Simulation summary

At the r2SCAN level, triclinic La₂AgPdO₆ (P1̄, No. 2) shows an elastic constant (C44) of 58.7 GPa, an elastic constant (C55) of 42.6 GPa, an elastic constant (C66) of 36.5 GPa, an elastic constant (C14) of -0.4 GPa, an elastic constant (C15) of 0.8 GPa and an elastic constant (C16) of 10.2 GPa.
At the r2SCAN level, monoclinic Ba₃In₂ (C2/c, No. 15) shows a reflectance (450 nm) of 39 %, a reflectance (550 nm) of 45 %, a reflectance (633 nm) of 48 % and a reflectance (650 nm) of 49 %.
At the r2SCAN level, orthorhombic Ga₂O₃ (Fddd, No. 70) shows a density of 6.02 g/cm³, an energy above competing phases of 149 meV/atom and a cohesive energy of 4.78 eV/atom. Experiment gives Ga2O3 (C2/m) a cohesive energy of 4.94 eV per atom (heats of formation). Experiment gives Ga2O3 (α (corundum), R-3c) a density of 6.4762 g/cm³ (297 K, X-ray density).
According to RPBE, orthorhombic Y₃Co(010) (Pnma, No. 62) has an adsorption energy of whole H2O in RPBE of -0.68 eV.
At the LAK level, monoclinic CsHg₂TlTe₂Se₂ (C2, No. 5) shows an onset of strong absorption (10 per μm) of 1.851 eV, a reflectance at 589 nm of 31.79 %, a refractive index at 589 nm of 3.221, an extinction coefficient at 589 nm of 1.034, a refractive index at 193 nm of 1.558 and an extinction coefficient at 193 nm of 1.548.
At the r2SCAN+rVV10 level, Ba2GaBi3 (Pmm2) shows a states at the Fermi level of 0.48 per eV per atom.
At the r2SCAN+rVV10 level, La2MgN (R3m) shows a calculated band gap of 0.00 eV.
At the r2SCAN level, tetragonal TiRh₆Ge (P4/mmm, No. 123) shows a field gradient Vzz (Ti) of -1.62 ×10²¹ V/m², a field gradient's asymmetry (Ti) of 0.00, a quadrupole coupling size (Ti) of 9.66 MHz, a highest NQR line (Ti) of 2.07 MHz, a field gradient Vzz (Ge) of 0.24 ×10²¹ V/m² and a field gradient's asymmetry (Ge) of 0.00.
At the r2SCAN+rVV10 level, triclinic C₃₀H₃₆Cl₄Mn₂N₆ (P1̄, No. 2) shows a net magnetic moment of 0.06 μB/atom.
At the HSE06 level, the chalcopyrite MgGeP₂(110)/tetragonal ZnSiAs₂(110) heterojunction, lattice match 2 (remark: this method missed its lab check) shows a valence offset (film less substrate) of -0.61 eV and a conduction offset (film less substrate) of -0.22 eV.
According to PBEsol, rhombohedral La₆MoO₁₂ (R3̄, No. 148) (under biaxial strain of -0.75% in the (101̄0) plane) has a lowest optical phonon at the zone centre (negative if imaginary) of 83.08 cm⁻¹, a mean electronic relative permittivity of 5.072 and a long-wavelength refractive index (mean over directions) of 2.252.
According to r2SCAN+rVV10, amorphous Si54Al24Y22 oxynitride with 5% N (remark: a learned potential made the glass; this method failed its lab check; its conductivities tend to be low) has a Allen-Feldman thermal conductivity at 300 K of 0.829 W/(m K) and a thermal diffusivity at 300 K of 0.414 mm²/s.